Calculated properties

crystal  case  theory  binding energy of the lowest singlet exciton by the Bethe-Salpeter equation [eV]  height of the first bright exciton above the lowest singlet [meV]  separation of the lowest singlet from the first that isn't dark [meV]  total oscillator strength of the first bright exciton [per nm³]  best-polarised oscillator strength of the first bright exciton [per nm³]  height of the lowest singlet exciton above the lowest triplet [meV]
cotunnite (PbCl$_{2}$)  gap: G0W0  the Bethe-Salpeter equation (on r2SCAN's bands)  0.438  0.000  0.000  0.30  0.9  332.4
hexachlorobenzene (C$_{6}$Cl$_{6}$)  -  the Bethe-Salpeter equation (on r2SCAN's bands)  1.627  938  938  0.25  0.7  706.8